{"compound": "indium gallium phosphide In3GaP4", "space_group": "Amm2, no. 38", "method": "PET-OMat-S (machine-learned potential)", "conventional cell volume [Å³]": 400.3, "number of atoms in the cell": 16, "volume per atom [Å³]": 25.02}
{"compound": "calcium germanide CaGe", "space_group": "Cmcm, no. 63", "method": "PBEsol+D3", "conventional cell volume (Z = 4) [Å³]": 188.5}
{"compound": "hafnium molybdenum platinum silicide Hf2MoPtSi2", "space_group": "Pmc21, no. 26", "method": "r2SCAN+SOC", "conventional cell volume [Å³]": 195.7, "number of atoms in the cell": 12, "volume per atom [Å³]": 16.31}
{"compound": "HfZrSe2Te2", "space_group": "Cm", "method": "rev-vdW-DF2", "conventional cell volume [Å³]": 329.9, "number of atoms in the cell": 12}
{"compound": "francium cesium sulfide FrCsS", "space_group": "P4/nmm, no. 129", "method": "rev-vdW-DF2", "conventional cell volume (6 atoms) [Å³]": 271.9}
{"compound": "intermetallic Li2Al", "space_group": "Cmcm, no. 63", "method": "HSE06", "conventional cell volume (Z = 4) [Å³]": 198.3}
{"compound": "wurtzite indium arsenide", "method": "PET-OMAD-S (machine-learned potential)", "conventional cell volume [Å³]": 113.1, "number of formula units Z": 2, "volume per atom [Å³]": 28.28}
{"compound": "Al3B2As5", "space_group": "I-4m2, no. 119", "method": "PBEsol", "conventional cell volume (20 atoms) [Å³]": 376.5}
{"compound": "intermetallic Re3Pt12Co", "space_group": "P4/mmm, no. 123", "method": "HSE06", "remark": "doubtful", "conventional cell volume [Å³]": 239.5, "number of formula units Z": 1}
{"compound": "niobium cobalt nickel silicide NbCoNi2Si5", "space_group": "Imm2, no. 44", "method": "PET-OMat-S (machine-learned potential)", "conventional cell volume [Å³]": 251.1, "number of formula units Z": 2, "volume per atom [Å³]": 13.95}
{"compound": "lithium copper aluminum silicide Li4CuAlSi2", "space_group": "P-4m2, no. 115", "method": "r2SCAN+rVV10", "conventional cell volume (Z = 1) [Å³]": 105.8}
{"compound": "intermetallic IrCu3", "space_group": "P63/mmc, no. 194", "method": "SevenNet-l3i5 (machine-learned potential)", "conventional cell volume [Å³]": 102.7, "number of atoms in the cell": 8}